- CdIn2GeSbAs3 [Cm], ε_[010] = +1.5%, uniaxial: r²SCAN longest Sb–neighbour distance in the first coordination sphere 2.808 angstrom, average transverse strain -0.436 %